formula; space group; functional; result
PtSnSe4; C2/m; HSE06 with spin–orbit coupling; "Seebeck coefficient along the maximum-conductivity direction at zero doping and T = 600 K 618 μV/K; Seebeck coefficient along the maximum-conductivity direction at zero doping and T = 900 K 418 μV/K; zero-doping Seebeck coefficient at 600 K in the second most conductive principal direction -308 μV/K; zero-doping Seebeck coefficient at 900 K in the second most conductive principal direction -187 μV/K; 600 K undoped thermopower along the axis of third-highest σ -263 μV/K; 900 K undoped thermopower along the axis of third-highest σ -125 μV/K"
antiperovskite Sr3SnO; Pm-3m; HSE06 with spin–orbit coupling; "intrinsic thermopower at 300 K -8 μV/K; intrinsic thermopower at 600 K -4 μV/K; intrinsic thermopower at 900 K 3 μV/K"